DFT results

When C5Ge3 (Cm, no. 8) is calculated with GFN1-xTB (tight binding), the cell volume is 168.1 Å³ and the number of atoms in the cell is 16.
When In6Se3S (Pm) is calculated with PET-OMAD-S (machine-learned potential), the unit cell volume (10 atoms) is 251.9 Å³ and the volume per atom is 25.19 Å³.
We ran HSE06 hybrid DFT on Cd2CuGaTe4 (I-42m, no. 121) and found that its cell volume V (16 atoms) is 501.9 Å³.
We ran DFT (PBE) on GeHf10V3 (P6_3/mmc, no. 194) and found that its unit-cell volume is 566.4 Å³, its number of atoms in the cell is 28 and its volume per atom is 20.23 Å³.
When Nb3AuN (Pm-3m) is calculated with DFT (PBEsol), the unit cell volume is 74.69 Å³ and the number of formula units Z is 1.
When AsCs3GeLi2P2 (Cm, no. 8) is calculated with rev-vdW-DF2, the conventional cell volume is 1002 Å³ and the number of atoms in the cell is 36.
We ran DFT (PBEsol) on rutile tungsten dioxide (P4_2/mnm, no. 136) and found that its volume of the conventional unit cell (6 atoms) is 65.56 Å³ and its volume per atom is 10.93 Å³.
When Ag2As3Gd3 (P6_3/mmc, no. 194) is calculated with PBE+U, the unit cell volume (16 atoms) is 372.0 Å³.
We ran r2SCAN meta-GGA on Br3ClLi8O2 (Amm2, no. 38) and found that its unit-cell volume (28 atoms) is 405.3 Å³.
We ran r2SCAN+rVV10 on Hg3MoO6 (P-1, no. 2) and found that its conventional cell volume (Z = 2) is 298.8 Å³.
When HfZr2VN4 (P-6m2) is calculated with r2SCAN meta-GGA, the cell volume V (8 atoms) is 88.67 Å³.
We ran DFT (PBEsol) on AlAsGa3P3 (Pm, no. 6) and found that its unit-cell volume is 166.4 Å³, its number of formula units Z is 1 and its volume per atom is 20.79 Å³.
We ran DFT (PBEsol) on Rh7Al (Fm-3m) and found that its unit cell volume is 430.9 Å³ and its number of formula units Z is 4.
We ran DFT (PBE) on Be9LaTi2 (R-3m, no. 166) and found that its volume of the conventional unit cell (hexagonal axes, 36 atoms) is 427.0 Å³ and its volume per atom is 11.86 Å³.
We ran r2SCAN+rVV10 on HgSnSbAs (Cc) and found that its unit-cell volume is 497.1 Å³ and its number of formula units Z is 4.
We ran r2SCAN meta-GGA on Cu4P10Sn (R3m, no. 160) and found that its unit cell volume (hexagonal axes) is 814.5 Å³ and its number of formula units Z is 3.
We ran r2SCAN meta-GGA on B3O6Sc (Ibam, no. 72) and found that its unit cell volume is 356.0 Å³ and its number of atoms in the cell is 40.
When Au2SnSr (P6_3/mmc, no. 194) is calculated with r2SCAN meta-GGA, the unit cell volume is 201.7 Å³ and the number of formula units Z is 2.
We ran DFT (PBEsol) on LuAlP2 (P3m1) and found that its volume of the unit cell (4 atoms) is 97.38 Å³.
When AuIn3Zr2 (R-3m, no. 166) is calculated with PET-OMat-S (machine-learned potential), the unit cell volume (hexagonal axes, Z = 3) is 387.3 Å³ and the volume per atom is 21.52 Å³.
When alpha-tungsten monoboride is calculated with MACE-MPA-0 (machine-learned potential), the volume of the conventional unit cell (Z = 8) is 167.5 Å³.
When orthorhombic ZnGeN2 (Pna21) is calculated with PET-MAD-S 1.6 (machine-learned potential), the unit-cell volume is 181.5 Å³ and the number of atoms in the cell is 16.
When Bi2LiMn2Rb (P4/nmm, no. 129) is calculated with r2SCAN+rVV10, the conventional cell volume is 338.8 Å³, the number of formula units Z is 2 and the volume per atom is 28.23 Å³.
We ran DFT (PBEsol) on GaOTi6 (R-3, no. 148) and found that its unit-cell volume (hexagonal axes) is 351.6 Å³, its number of atoms in the cell is 24 and its volume per atom is 14.65 Å³.